Calculated properties

According to HSE06, La$_{12}$Cu$_{6}$O$_{25}$ (C2) has a magnitude of the largest Cu magnetic moment within atomic spheres of 0.97 μ_B and a magnitude of the largest O magnetic moment within atomic spheres of 0.18 μ_B.